Computed values

| Crystal | Symmetry | Functional | Frequency of the strongest Raman-active phonon [1/cm] | Area % of the strongest Raman peak | Scattering efficiency of the strongest Raman line [×10⁻⁹ per cm per sr] | Total Raman scattering efficiency S [×10⁻⁹ per cm per sr] | Average electronic dielectric constant | measured |
|---|---|---|---|---|---|---|---|---|
| Cd3BeO4 | Pmn2_1 | r²SCAN | 597 | 20 | 390 | 1900 | 4.94 | - |
| triclinic WO3 | P-1 | r²SCAN | 796 | 26 | 4400 | 17000 | 5.30 | WO3 (P21/c): electronic permittivity 5 (300 K) |
| LaF3 | P63cm | r²SCAN | 354 | 26 | 27 | 100 | 2.76 | - |
| Lu4Zr3O12 | P-1 | r²SCAN | 680 | 13 | 55 | 430 | 4.30 | - |
| CuGeON | Pmc21 | r²SCAN | 444 | 24 | 190 | 790 | 5.14 | - |
| CdZnS2 | I-42d | r²SCAN | 288 | 37 | 100 | 280 | 5.49 | - |
| Cd3Zn2TeSe4 | Imm2 | r2SCAN+rVV10 and r2SCAN | 106 | 45 | 410 | 910 | 6.86 | - |
| ZrTiO4 | P1 | r²SCAN | 165 | 5 | 130 | 2600 | 5.57 | - |
| Zn4B6O13 | I-43m | r²SCAN | 422 | 27 | 6.0 | 22 | 3.11 | - |
| SrAl2O4 | C2 | r²SCAN | 459 | 39 | 26 | 66 | 2.75 | - |
| Ba3Ca2Si2N6 | C2/c | r²SCAN | 122 | 9 | 98 | 1100 | 5.36 | - |
| ZrRuTe | F-43m | r²SCAN | 210 | 97 | 9200 | 9500 | 15.70 | - |
| Sr2GaAlS5 | Cmc2_1 | r²SCAN | 326 | 23 | 290 | 1300 | 5.15 | - |
| Cu3TaTe2Se2 | Cmm2 | r2SCAN+rVV10 and r2SCAN | 204 | 50 | 4800 | 9600 | 7.83 | - |
| BiTiNbO6 | P1 | r²SCAN | 143 | 15 | 620 | 4200 | 5.48 | - |
| hexagonal LiZnSb | P6_3mc | r²SCAN | 216 | 47 | 2900 | 6200 | 14.43 | - |
| TeSeO4 | Cc | r²SCAN | 426 | 29 | 500 | 1700 | 4.34 | - |
| CaSn2Te3 | Immm | r2SCAN+rVV10 and r2SCAN | 92 | 49 | 49000 | 99000 | 21.18 | - |
| HgGeSe | Pmn2_1 | r2SCAN+rVV10 and r2SCAN | 158 | 33 | 24000 | 71000 | 13.61 | - |
| Tl3TaS4 | I-43m | r2SCAN+rVV10 and r2SCAN | 165 | 82 | 5200 | 6300 | 6.38 | - |
| AgIn5Te8 | P-42m | r2SCAN+rVV10 and r2SCAN | 98 | 26 | 13000 | 52000 | 9.36 | - |
| Ca2GeP2 | Cmc2_1 | r²SCAN | 204 | 13 | 4100 | 32000 | 11.14 | - |
| K2CdAu4S4 | Ibam | r²SCAN | 53 | 36 | 350 | 990 | 5.33 | - |
| ZnCN2 | I-42d | r²SCAN | 1345 | 56 | 210 | 380 | 3.47 | - |
| Ag3NbTe4 | P-43m | r2SCAN+rVV10 and r2SCAN | 160 | 45 | 4700 | 10000 | 7.21 | - |
| SrB4S7 | Pmn2_1 | r²SCAN | 353 | 12 | 140 | 1100 | 5.92 | - |
| MgGaAlO4 | P4_122 | r²SCAN | 762 | 50 | 36 | 71 | 3.24 | - |
| RbGeB3O7 | Pna2_1 | r²SCAN | 437 | 19 | 29 | 150 | 2.47 | - |
| AgGaGeS4 | I-4 | r²SCAN | 291 | 47 | 1800 | 3900 | 5.75 | - |
| chalcopyrite NaPN2 | I-42d | r²SCAN | 496 | 86 | 140 | 170 | 3.78 | - |
| Zn2SeS | P3m1 | r²SCAN | 187 | 54 | 39 | 72 | 5.84 | - |
| In3AsS3 | Cm | r2SCAN+rVV10 and r2SCAN | 147 | 32 | 2200 | 6800 | 6.64 | - |